Task: estimate the HSE result for PuCl₃ (space group P6₃/mmc).
Answer: net moment 1.25 μB per atom

Q: What does r²SCAN give for BaCu₃F₉ (space group Amm2)?
A: The electron density of states mass is 6.9 m_e, the effective density of conduction states at 300 K is 4.5e+20 per cm³, the distance to the next conduction band of its spin is 0.08 eV, the hole mass is 2.4 m_e, the hole density of states mass is 4.9 m_e and the effective density of valence states at 300 K is 2.7e+20 per cm³.

Task: estimate the r²SCAN+rVV10 with HSE06 band edges result for Pnma MgB4(001) on P63/mmc MoSe2(0001), fit 2.
Answer: valence offset (film less substrate) 0.864 eV and conduction offset (film less substrate) 0.137 eV

Task: estimate the r²SCAN with HSE06 band edges result for Cl on O's site in FrSc(SeO4)2 (space group P-3) (site 2d at 1/3 2/3 0.13).
Answer: zero phonon line (electron capture at charge 0) 3.14 eV, relaxation energy (electron capture at charge 0) 1.50 eV, mean phonon energy (electron capture at charge 0) 60 meV, classical barrier to nonradiative capture (electron capture at charge 0) 0.44 eV, emission peak if radiative (electron capture at charge 0) 1.63 eV and emission width at 300 K (electron capture at charge 0) 0.78 eV

Q: What does rVV10 give for an atomically thin sheet of ordered Zr₀.₇₅Ti₀.₂₅Se₂ (space group R3̄m) (2-layer stack)?
A: The cleavage energy is 0.37 J/m².

Q: What does r²SCAN with HSE06 band edges give for Tm on Cd2SeTe(110) (remark: this method failed a lab check: a barrier's change between two contacts on one III–V crystal; this method failed a lab check: a barrier's change between two nitrides or other such compounds on Si or Ge; 4f levels left out)?
A: The electron barrier is -0.125 eV and the hole barrier is 1.22 eV.

Q: What does r²SCAN give for CaCdSi₂P₄ (010) (space group Pc)?
A: The surface energy is 0.64 J/m².

Q: What does r²SCAN+rVV10 give for rock-salt MgS (100) (space group Fm3̄m)?
A: The surface energy is 0.63 J/m².

Q: What does r²SCAN with HSE06 band edges give for interstitial Cl in NdOCl (space group P4/nmm) (in the growth that favours it most)?
A: The formation energy with Fermi level in mid gap is 2.79 eV.

Task: estimate the HSE result for NiO2F (space group P-1).
Answer: computed gap of one spin 3.58 eV

Task: estimate the r²SCAN+rVV10 result for Cs₂PaS₃ (space group Cmcm).
Answer: nearest neighbours (Pa–S) 2.52 Å and nearest neighbours (Cs–S) 3.46 Å

Q: What does r²SCAN+U give for CsCuO (space group Cmcm) (temperature: 300)?
A: The lattice thermal conductivity along c at 300 K by the Boltzmann equation in r2SCAN+U is 2.24 W/(m K).

Q: What does r²SCAN give for (H₃O)Zr₂(PO₄)₃ (space group C2)?
A: The nearest neighbours (H–O) is 0.97 Å, the nearest neighbours (P–O) is 1.52 Å and the nearest neighbours (Zr–O) is 2.03 Å.

Task: estimate the HSE result for CuAu-I Ga₀.₅Al₀.₅As (-2.25% biaxial strain in (100), no Poisson relaxation).
Answer: computed smallest direct gap 1.877 eV

Task: estimate the r²SCAN result for ZrAl₂Si (space group Cmcm).
Answer: mean interband ε2 from 800 to 2500 nm 32

Q: What does r²SCAN+DMFT at 300 K with a fixed double counting give for Hf₂Mn₃Ir (space group R3̄m) (double counting: fixed, bands: r2scan, kelvin: 300)?
A: The magnetic ions' share of the states at the poorer edge of the gap by DMFT, taken as 0 if there is no gap or a wide band sets it is 0.00 %.